Simulation summary

BaIn₂As₂ (P6₃/mmc) / r2SCAN+rVV10 / R(450 nm): 46 % / R(550 nm): 42 % / R(633 nm): 39 % / R(650 nm): 38 %
Sr2ThCu2S5 (C2/m) / PBEsol / ΔE_f: -1.59 eV/atom
TiHfMoC3 (Imm2) / PET-OMAD-S (machine-learned potential) / minimum optical phonon frequency ω_min at the Γ point (imaginary modes negative): 145.6 1/cm
MgNi₇As₂ (I4/mmm) / r²SCAN / width of the hyperbolic frequency range: 0.00 eV / mean ε2 over 800–2500 nm (interband only, no Drude term): 44